Within r2SCAN+U, MnZrF6 [P63/mmc] is found to have a unit cell volume (16 atoms) of 280.8 Å³.
Ag₂WBr₆ [C2/m, No. 12] was studied in r2SCAN+rVV10, where its unit cell volume (Z = 2) equals 493.0 Å³.
Within PET-MAD-S 1.6 (machine-learned potential), TiSiO₄ [Cmmm, No. 65] is found to have a conventional cell volume of 108.8 Å³ and a number of atoms in the cell of 12.
Within MACE-MPA-0 (machine-learned potential), AuCuFe₂P₂ [P4̄m2, No. 115] is found to have a volume of the conventional unit cell of 83.59 Å³ and a number of atoms in the cell of 6.
Within DFT (LDA), Sc₂SbBi [P6₃/mmc, No. 194] is found to have a cell volume V (Z = 2) of 199.8 Å³ and a volume per atom of 24.98 Å³.
Pt₃Pd₆Tl₂Cd [C2/m, No. 12] was studied in MACE-MPA-0 (machine-learned potential), where its volume of the conventional unit cell (Z = 2) equals 410.5 Å³.
Within DFT-r2SCAN, Zn₂GeSiSb₄ [I4̄2m, No. 121] is found to have a unit-cell volume of 447.3 Å³ and a number of formula units Z of 2.
Within DFT-r2SCAN, C15 ThIr₂ is found to have a unit cell volume (Z = 8) of 452.2 Å³.
Ca3Zr3Sn2C2 [P-4m2] was studied in DFT-PBEsol, where its cell volume equals 205.2 Å³ and its number of atoms in the cell equals 10.
Within PET-OMat-S (machine-learned potential), La₃Cu [Pnma, No. 62] is found to have a volume of the unit cell (16 atoms) of 498.7 Å³ and a volume per atom of 31.17 Å³.
Nb₄MnRu [Pmma, No. 51] was studied in DFT-r2SCAN, where its unit-cell volume (12 atoms) equals 191.9 Å³ and its volume per atom equals 16.00 Å³.
Within PBE0, ZnF₂ [P3₂21, No. 154] is found to have a volume of the conventional unit cell of 178.1 Å³, a number of atoms in the cell of 9 and a volume per atom of 19.79 Å³.